Calculated properties

formula  symmetry  functional  result
AlW3N6  P63/mcm, hexagonal  r2SCAN  volume of the conventional unit cell (20 atoms) 218.8 Å³
PaPd2Sn  Fm-3m, cubic  r2SCAN  conventional cell volume 319.7 Å³; number of atoms in the cell 16